First-principles data

r2SCAN run on tetragonal Ca2Au3ZnAl4 (P-4m2, #115) finished: energy above hull = 20 meV/atom, cohesive energy = 3.64 eV/atom, states at Fermi level = 0.40 per eV per atom, unenhanced Sommerfeld coefficient = 9.3 mJ/(mol K²), density = 7.06 g/cm³, formation energy with spin-orbit coupling = -0.637 eV/atom
r2SCAN run on tetragonal TaPdPt6 (P4/mmm, #123) finished: energy above hull = 0.0 meV/atom, cohesive energy = 6.24 eV/atom, states at Fermi level = 0.90 per eV per atom, unenhanced Sommerfeld coefficient = 16.96 mJ/(mol K²), density = 19.69 g/cm³, formation energy with spin-orbit coupling = -0.452 eV/atom
r2SCAN run on orthorhombic Y3GaC (Imma, #74) finished: energy above hull = 0.0 meV/atom, cohesive energy = 5.17 eV/atom, states at Fermi level = 0.07 per eV per atom, unenhanced Sommerfeld coefficient = 0.80 mJ/(mol K²), density = 5.09 g/cm³
r2SCAN run on orthorhombic MgNiPt2 (Cmmm, #65) finished: energy above hull = 41 meV/atom, cohesive energy = 4.93 eV/atom, states at Fermi level = 0.59 per eV per atom, unenhanced Sommerfeld coefficient = 5.52 mJ/(mol K²), density = 13.93 g/cm³, formation energy with spin-orbit coupling = -0.477 eV/atom
r2SCAN+U run on monoclinic CoMn4O8 (C2/m, #12) finished: energy above hull = 89 meV/atom, states at Fermi level = 0.017 per eV per atom, unenhanced Sommerfeld coefficient = 0.5 mJ/(mol K²), density = 4.61 g/cm³
r2SCAN run on tetragonal Ca2NiCu3Sb4 (P-4m2, #115) finished: energy above hull = 105 meV/atom, cohesive energy = 3.50 eV/atom, states at Fermi level = 0.39 per eV per atom, unenhanced Sommerfeld coefficient = 9.1 mJ/(mol K²), density = 6.43 g/cm³, formation energy with spin-orbit coupling = -0.425 eV/atom
r2SCAN run on tetragonal Pt4InP (P4/mmm, #123) finished: energy above hull = 92 meV/atom, cohesive energy = 5.20 eV/atom, states at Fermi level = 0.28 per eV per atom, unenhanced Sommerfeld coefficient = 4.02 mJ/(mol K²), density = 14.71 g/cm³, formation energy with spin-orbit coupling = -0.411 eV/atom
r2SCAN run on monoclinic ScTi5N4 (C2/m, #12) finished: energy above hull = 67 meV/atom, cohesive energy = 6.30 eV/atom, states at Fermi level = 0.40 per eV per atom, unenhanced Sommerfeld coefficient = 9.4 mJ/(mol K²), density = 4.85 g/cm³
r2SCAN run on rhombohedral MnCu4Zn3 (R-3m, #166) finished: energy above hull = 22 meV/atom, cohesive energy = 2.99 eV/atom, states at Fermi level = 0.34 per eV per atom, unenhanced Sommerfeld coefficient = 6.40 mJ/(mol K²), density = 8.29 g/cm³
r2SCAN run on MgIn2Ga6 (P6/mmm) finished: energy above hull = 136 meV/atom, cohesive energy = 2.53 eV/atom, states at Fermi level = 0.46 per eV per atom, unenhanced Sommerfeld coefficient = 9.72 mJ/(mol K²), density = 6.04 g/cm³
r2SCAN run on Ni6Zn2N (P4/mmm) finished: energy above hull = 39 meV/atom, cohesive energy = 4.10 eV/atom, states at Fermi level = 0.52 per eV per atom, unenhanced Sommerfeld coefficient = 11.07 mJ/(mol K²), density = 8.62 g/cm³
r2SCAN run on orthorhombic Ba2Pt2Zn (Immm, #71) finished: energy above hull = 62 meV/atom, cohesive energy = 4.12 eV/atom, states at Fermi level = 0.59 per eV per atom, unenhanced Sommerfeld coefficient = 7.00 mJ/(mol K²), density = 9.32 g/cm³, formation energy with spin-orbit coupling = -0.706 eV/atom
r2SCAN run on tetragonal Ti2CoIr2CuAl2 (P-4m2, #115) finished: energy above hull = 4 meV/atom, cohesive energy = 5.74 eV/atom, states at Fermi level = 0.55 per eV per atom, unenhanced Sommerfeld coefficient = 10.40 mJ/(mol K²), density = 9.95 g/cm³, formation energy with spin-orbit coupling = -0.804 eV/atom
r2SCAN run on monoclinic Sc8Cu2Ag (C2/m, #12) finished: energy above hull = 96 meV/atom, cohesive energy = 3.97 eV/atom, states at Fermi level = 0.66 per eV per atom, unenhanced Sommerfeld coefficient = 17.1 mJ/(mol K²), density = 4.23 g/cm³
r2SCAN run on hexagonal Zr6BP2 (P-62m, #189) finished: energy above hull = 41 meV/atom, cohesive energy = 6.20 eV/atom, states at Fermi level = 0.22 per eV per atom, unenhanced Sommerfeld coefficient = 4.59 mJ/(mol K²), density = 6.36 g/cm³
r2SCAN run on rhombohedral Mg3Ni2In2 (R-3m, #166) finished: energy above hull = 15 meV/atom, cohesive energy = 2.93 eV/atom, states at Fermi level = 0.31 per eV per atom, unenhanced Sommerfeld coefficient = 5.11 mJ/(mol K²), density = 5.66 g/cm³
r2SCAN run on tetragonal Rb3CuF7 (P4/mbm, #127) finished: energy above hull = 7 meV/atom, cohesive energy = 3.45 eV/atom, states at Fermi level = 0.59 per eV per atom, unenhanced Sommerfeld coefficient = 15.3 mJ/(mol K²), density = 4.07 g/cm³
r2SCAN+rVV10 run on monoclinic PdAu3I8 (C2/m, #12) finished: energy above hull = 30 meV/atom, cohesive energy = 2.36 eV/atom, states at Fermi level = 0.49 per eV per atom, unenhanced Sommerfeld coefficient = 13.8 mJ/(mol K²), density = 6.88 g/cm³, formation energy with spin-orbit coupling = -0.053 eV/atom
r2SCAN run on SrVRuAs2 (I-4m2) finished: energy above hull = 57 meV/atom, cohesive energy = 4.47 eV/atom, states at Fermi level = 0.35 per eV per atom, unenhanced Sommerfeld coefficient = 4.15 mJ/(mol K²), density = 6.37 g/cm³
r2SCAN run on ScIr3B4 (P63/m) finished: energy above hull = 0.0 meV/atom, cohesive energy = 6.90 eV/atom, states at Fermi level = 0.11 per eV per atom, unenhanced Sommerfeld coefficient = 2.08 mJ/(mol K²), density = 12.84 g/cm³, formation energy with spin-orbit coupling = -0.617 eV/atom
r2SCAN run on hexagonal V4AuC2Sb (P-6m2, #187) finished: energy above hull = 111 meV/atom, cohesive energy = 5.34 eV/atom, states at Fermi level = 0.56 per eV per atom, unenhanced Sommerfeld coefficient = 10.56 mJ/(mol K²), density = 8.73 g/cm³, formation energy with spin-orbit coupling = -0.363 eV/atom
r2SCAN+rVV10 run on tetragonal BaPt2As (I-42d, #122) finished: energy above hull = 78 meV/atom, cohesive energy = 5.22 eV/atom, states at Fermi level = 0.27 per eV per atom, unenhanced Sommerfeld coefficient = 2.56 mJ/(mol K²), density = 9.21 g/cm³, formation energy with spin-orbit coupling = -0.797 eV/atom
r2SCAN run on tetragonal Y2Pd4GaSi3 (P-4m2, #115) finished: energy above hull = 21 meV/atom, cohesive energy = 5.07 eV/atom, states at Fermi level = 0.47 per eV per atom, unenhanced Sommerfeld coefficient = 11.0 mJ/(mol K²), density = 7.25 g/cm³
r2SCAN+U run on Am2TaVO6 (P21/c) finished: energy above hull = 0.0 meV/atom, states at Fermi level = 0.76 per eV per atom, unenhanced Sommerfeld coefficient = 17.9 mJ/(mol K²), density = 10.65 g/cm³, formation energy with spin-orbit coupling = -3.128 eV/atom
r2SCAN run on hexagonal SnTa3S6 (P63/mcm, #193) finished: energy above hull = 0.0 meV/atom, cohesive energy = 5.62 eV/atom, states at Fermi level = 0.25 per eV per atom, unenhanced Sommerfeld coefficient = 6.0 mJ/(mol K²), density = 6.69 g/cm³, formation energy with spin-orbit coupling = -1.129 eV/atom
r2SCAN+rVV10 run on cubic Ho4Sb3 (I-43d, #220) (remark: 4f levels left out) finished: energy above hull = 40 meV/atom, states at Fermi level = 0.90 per eV per atom, unenhanced Sommerfeld coefficient = 14.77 mJ/(mol K²), density = 9.12 g/cm³, formation energy with spin-orbit coupling = -1.171 eV/atom
r2SCAN run on Ir2ZrGe (Cmcm) finished: energy above hull = 97 meV/atom, cohesive energy = 6.70 eV/atom, states at Fermi level = 0.62 per eV per atom, unenhanced Sommerfeld coefficient = 5.84 mJ/(mol K²), density = 14.03 g/cm³, formation energy with spin-orbit coupling = -0.731 eV/atom
r2SCAN run on trigonal Cs3KHg2F9 (P-3m1, #164) finished: energy above hull = 8 meV/atom, cohesive energy = 3.09 eV/atom, states at Fermi level = 0.20 per eV per atom, unenhanced Sommerfeld coefficient = 7.0 mJ/(mol K²), density = 5.60 g/cm³, formation energy with spin-orbit coupling = -2.311 eV/atom
r2SCAN run on tetragonal Ta5Mn4Rh (P4/mmm, #123) finished: energy above hull = 56 meV/atom, cohesive energy = 5.98 eV/atom, states at Fermi level = 0.37 per eV per atom, unenhanced Sommerfeld coefficient = 8.7 mJ/(mol K²), density = 14.07 g/cm³, formation energy with spin-orbit coupling = -0.175 eV/atom
r2SCAN run on trigonal NaAcAu2P2 (P-3m1, #164) finished: energy above hull = 0.0 meV/atom, cohesive energy = 3.89 eV/atom, states at Fermi level = 0.07 per eV per atom, unenhanced Sommerfeld coefficient = 1.02 mJ/(mol K²), density = 8.80 g/cm³, formation energy with spin-orbit coupling = -0.859 eV/atom
r2SCAN run on tetragonal Zr2Ru5GaSi2 (P4/mbm, #127) finished: energy above hull = 0.0 meV/atom, cohesive energy = 6.24 eV/atom, states at Fermi level = 0.34 per eV per atom, unenhanced Sommerfeld coefficient = 8.0 mJ/(mol K²), density = 9.01 g/cm³
r2SCAN run on trigonal TaNb2Fe8Al (P3m1, #156) finished: energy above hull = 40 meV/atom, cohesive energy = 5.23 eV/atom, states at Fermi level = 0.71 per eV per atom, unenhanced Sommerfeld coefficient = 20.2 mJ/(mol K²), density = 8.73 g/cm³, formation energy with spin-orbit coupling = -0.085 eV/atom